Be2Br3Cl (space group Cm)
functional: r²SCAN+rVV10
bulk modulus: 12 GPa

SrSe2 (space group I4/mcm, tetragonal)
functional: r²SCAN+rVV10
elastic constant (C11): 78.8 GPa
elastic constant (C12): 49.7 GPa
elastic constant (C13): 23.4 GPa
elastic constant (C33): 79.5 GPa
elastic constant (C44): 27.1 GPa
elastic constant (C66): 53.2 GPa

Fr2GdF6 (space group P-62m, hexagonal), Mössbauer hyperfine parameters of 155Gd
functional: r²SCAN
isomer shift against a source in SmPd3 (Gd): 0.63 mm/s
quadrupole coupling (Gd): -0.44 mm/s
field gradient Vzz (Gd): -1.01 ×10²¹ V/m²
field gradient's asymmetry (Gd): 0.00

24R-SiC, Ni_Si center, 3a site at (0, 0, 0.71)
functional: HSE06
transition level above valence band (+1/0): 0.47 eV
transition level below conduction band (+1/0): 2.14 eV
transition level above valence band (0/-1): 1.11 eV
transition level below conduction band (0/-1): 1.50 eV
transition level above valence band (-1/-2): 2.46 eV
transition level below conduction band (-1/-2): 0.15 eV

AgPdGaO4 (space group Imma, orthorhombic)
functional: r²SCAN
energy above hull: 46 meV/atom
cohesive energy: 4.00 eV/atom
density: 6.95 g/cm³

La3Ir2Cu2Si4 (space group Immm, orthorhombic)
functional: r²SCAN
bulk modulus: 120 GPa

Sr2CoPtO6(100) surface (space group I4/m, tetragonal), 10.5 Å slab
functional: r²SCAN
density of states within about 0.2 eV of the Fermi level: 0.308 states/eV per atom
spin polarisation near the Fermi level: -44.99 %
largest spin moment on one atom: 2.825 μB

3C-GaP
functional: r²SCAN
powder d: 35.6 pm/V
largest d with pump and harmonic polarised alike: 48.6 pm/V
refractive index: 3.06
Miller ratio: 0.061 pm/V
experiment: refractive index 3.3 (at 650 nm)